DFT results

Task: estimate the r2SCAN meta-GGA result for BiNpPuO2 (space group Cmcm).
Answer: net moment 1.72 μB per atom

Task: estimate the HSE06 hybrid DFT result for Sr2ZnO3 (space group C2/c).
Answer: net moment 0.00 μB per atom

Q: What does GGA-PBEsol give for L12 UPb3 (remark: not the ground state)?
A: The net moment is 0.64 μB per atom.

Task: estimate the r2SCAN+U+rVV10 result for Rb3TiCl6 (space group P-1).
Answer: net moment 0.10 μB per atom

Task: estimate the r2SCAN meta-GGA result for MnAgZn2 (space group P4/mmm).
Answer: net moment 0.00 μB per atom

Task: estimate the r2SCAN meta-GGA result for Li2PaTiSe4 (space group P2/m).
Answer: net moment 0.00 μB per atom

Q: What does r2SCAN meta-GGA give for Sc6SeS4 (space group C2/m)?
A: The net moment is 0.00 μB per atom.

Task: estimate the WC result for ZrMnGaC (space group P-6m2).
Answer: net moment 0.30 μB per atom

Q: What does r2SCAN meta-GGA give for BaPbGe (space group Pnma)?
A: The net moment is 0.00 μB per atom.

Q: What does HSE06 hybrid DFT give for Rh2CoCu2Al5 (space group Amm2)?
A: The net moment is 0.12 μB per atom.

Task: estimate the GGA-PBEsol result for the (110) Fe2Co surface (space group I4/mmm) (thickness t = 7.9 Å).
Answer: net moment 2.35 μB per atom

Q: What does r2SCAN+rVV10 give for GaAlSi2As2 (space group P3m1)?
A: The net moment is 0.00 μB per atom.

Task: estimate the r2SCAN+U result for Mn2VSbO6 (space group P2_1/c).
Answer: net moment 0.00 μB per atom

Task: estimate the r2SCAN+rVV10 result for Bi (space group P6_3mc).
Answer: net moment 0.00 μB per atom

Task: estimate the r2SCAN+rVV10 result for HgV2Se4 (space group C2/m).
Answer: net moment 0.00 μB per atom

Task: estimate the r2SCAN meta-GGA result for Ag2FeGeSe4 (space group Pmn21).
Answer: net moment 0.00 μB per atom

Q: What does r2SCAN meta-GGA give for Tm3Ru2Ga9 (space group Immm) (remark: 4f moments left out)?
A: The net moment is 0.00 μB per atom.

Q: What does r2SCAN+rVV10 give for Cu2GaBSe4 (space group I-4)?
A: The net moment is 0.00 μB per atom.

Q: What does r2SCAN meta-GGA give for Rh5AgIn4 (space group P4/m)?
A: The net moment is 0.00 μB per atom.

Q: What does r2SCAN+rVV10 give for RbRuCl6 (space group R-3m)?
A: The net moment is 0.00 μB per atom.

Task: estimate the r2SCAN meta-GGA result for Zr3Co (space group I-42m).
Answer: net moment 0.00 μB per atom

Q: What does r2SCAN+rVV10 give for Cs2Sc3MgIr8Al2Ge2 (space group I4/mmm)?
A: The net moment is 0.00 μB per atom.

Q: What does HSE06 hybrid DFT give for Al3NiS6 (space group R-3) (in the unit cell of V3NiS6)?
A: The net moment is 0.10 μB per atom.

Q: What does r2SCAN meta-GGA give for Ti3Ni2Pt (space group P2/m)?
A: The net moment is 0.29 μB per atom.